compound & space group & functional & result \\
\hline
Ba$_2$RhIrN$_2$ & Pmmm & r2SCAN & ε$_2$ at 0.5 eV excluding the intraband (Drude) term 15; ε$_2$ at 0.75 eV excluding the intraband (Drude) term 8.0; ε$_2$ at 1 eV excluding the intraband (Drude) term 6.5; ε$_2$ at 1.25 eV excluding the intraband (Drude) term 7.4; ε$_2$ at 1.5 eV excluding the intraband (Drude) term 8.0; ε$_2$ at 2 eV excluding the intraband (Drude) term 4.2 \\
La3Ag2Au4 & C2/m & r2SCAN & ε$_2$ at 0.5 eV excluding the intraband (Drude) term 64; ε$_2$ at 0.75 eV excluding the intraband (Drude) term 44; ε$_2$ at 1 eV excluding the intraband (Drude) term 36; ε$_2$ at 1.25 eV excluding the intraband (Drude) term 32; ε$_2$ at 1.5 eV excluding the intraband (Drude) term 21; ε$_2$ at 2 eV excluding the intraband (Drude) term 7.6 \\
CaRu$_2$SiAs & I4mm & r2SCAN & ε$_2$ at 0.5 eV excluding the intraband (Drude) term 23; ε$_2$ at 0.75 eV excluding the intraband (Drude) term 17; ε$_2$ at 1 eV excluding the intraband (Drude) term 16; ε$_2$ at 1.25 eV excluding the intraband (Drude) term 14; ε$_2$ at 1.5 eV excluding the intraband (Drude) term 12; ε$_2$ at 2 eV excluding the intraband (Drude) term 18 \\
SrPdGe$_2$ & Cmcm & r2SCAN & ε$_2$ at 0.5 eV excluding the intraband (Drude) term 44; ε$_2$ at 0.75 eV excluding the intraband (Drude) term 34; ε$_2$ at 1 eV excluding the intraband (Drude) term 20; ε$_2$ at 1.25 eV excluding the intraband (Drude) term 15; ε$_2$ at 1.5 eV excluding the intraband (Drude) term 12; ε$_2$ at 2 eV excluding the intraband (Drude) term 9.8 \\
half-Heusler MnAuSb & - & r2SCAN & ε$_2$ at 0.5 eV excluding the intraband (Drude) term 20; ε$_2$ at 0.75 eV excluding the intraband (Drude) term 16; ε$_2$ at 1 eV excluding the intraband (Drude) term 25; ε$_2$ at 1.25 eV excluding the intraband (Drude) term 25; ε$_2$ at 1.5 eV excluding the intraband (Drude) term 23; ε$_2$ at 2 eV excluding the intraband (Drude) term 19 \\
Mg3Cu2AgIn3 & P-62m & r2SCAN & ε$_2$ at 3 eV excluding the intraband (Drude) term 7.3; ε$_2$ at 5 eV excluding the intraband (Drude) term 2.7 \\
Mg$_4$Rh$_2$GeSi & P$\bar{6}$m2 & r2SCAN & ε$_2$ at 3 eV excluding the intraband (Drude) term 9.5; ε$_2$ at 5 eV excluding the intraband (Drude) term 6.8 \\
Mg$_4$AgAl & I422 & r2SCAN & ε$_2$ at 3 eV excluding the intraband (Drude) term 5.9; ε$_2$ at 5 eV excluding the intraband (Drude) term 1.3 \\